Simulation summary

With r²SCAN+rVV10, we obtain for amorphous Sb40Ge28Te32 (remark: a learned potential made the glass) a mass density (ρ) of 5.852 g/cc, a modulus of elasticity of 32.004 GPa, an average number of nearest neighbors per atom of 3.113, an average nearest-neighbor bond length of 2.770 Å and a ΔE<sub>form</sub> of 0.092 eV atom⁻¹.

With r2SCAN, we obtain for SrBi<sub>2</sub>TiO<sub>6</sub> (R3, no. 146) (remark: elastically unstable) a calculated density of 7.23 g/cc.

With HSE06, we obtain for Cd<sub>2</sub>Zn<sub>3</sub>O<sub>5</sub> (R3m, no. 160) a calculated density of 6.131 g/cc, an average nearest-neighbor distance ⟨d<sub>NN</sub>⟩ of 2.007 Å, an a of 3.348 Å, a cell length c of 41.93 Å and an average distance from the Cd site to its 4 nearest neighbors of 2.160 Å.

Calculations on Mg<sub>3</sub>B<sub>2</sub>Te<sub>6</sub> (R-3c, no. 167) with r2SCAN yield a calculated density of 3.71 g/cc, an E<sub>hull</sub> (compound itself excluded from the hull) of 348 meV per atom and a cohesive energy (E<sub>coh</sub>) of 3.07 eV atom⁻¹.

With r²SCAN+rVV10, we obtain for SiBO<sub>x</sub>N<sub>y</sub> glass (Si:B = 70:30, O:N = 91:9) (remark: a learned potential made the glass) a mass density (ρ) of 2.175 g/cc, a modulus of elasticity of 60.149 GPa, an average cation coordination number of 3.689, an average nearest-neighbor bond length of 1.571 Å and a ΔE<sub>form</sub> of -2.633 eV atom⁻¹.

Calculations on Ge2Te3 (P1) with r2SCAN yield a calculated density of 4.61 g/cc, an E<sub>hull</sub> (compound itself excluded from the hull) of -13 meV per atom and a cohesive energy (E<sub>coh</sub>) of 2.98 eV atom⁻¹.

With r2SCAN, we obtain for La<sub>2</sub>Ir<sub>3</sub>AgSn<sub>4</sub> (P-4m2, no. 115) a calculated density of 10.6 g/cc.

With PBEsol, we obtain for Cr<sub>2</sub>Co<sub>2</sub>AlGa (Amm2, no. 38) (SL with (m, n) = (1, 1)) a calculated density of 7.678 g/cc, an average nearest-neighbor distance ⟨d<sub>NN</sub>⟩ of 2.421 Å, an a of 3.700 Å, a b lattice parameter of 3.702 Å, a cell length c of 10.06 Å and a mean interatomic distance between aluminum and its 12 nearest neighbouring atoms of 2.576 Å.

With HSE06, we obtain for FrGaTe<sub>2</sub> (P6<sub>3</sub>/mmc, no. 194) a calculated density of 6.493 g/cc, an average nearest-neighbor distance ⟨d<sub>NN</sub>⟩ of 3.124 Å, an a of 4.244 Å, a cell length c of 17.97 Å and an average distance from the Ga site to its 6 nearest neighbors of 2.879 Å.

With r2SCAN, we obtain for Sr<sub>2</sub>Rh<sub>3</sub>Ge<sub>5</sub> (Ibam, no. 72) a calculated density of 7.44 g/cc, an E<sub>hull</sub> (compound itself excluded from the hull) of 47 meV per atom, a cohesive energy (E<sub>coh</sub>) of 4.60 eV atom⁻¹ and a total density of states (TDOS) at E<sub>F</sub> of 0.43 per eV per atom.

Experimentally, Ca (Fm-3m) has a density of 1.55 g/cm³ (α, 300 K). Calculations on fcc Ca (Fm-3m) with r2SCAN yield a calculated density of 1.54 g/cc and a total density of states (TDOS) at E<sub>F</sub> of 1.245 per eV per atom.

Calculations on ScAlZrSe<sub>5</sub> (P-1, no. 2) with r²SCAN+rVV10 yield a calculated density of 4.67 g/cc, an E<sub>hull</sub> (compound itself excluded from the hull) of 80 meV per atom and a cohesive energy (E<sub>coh</sub>) of 4.87 eV atom⁻¹.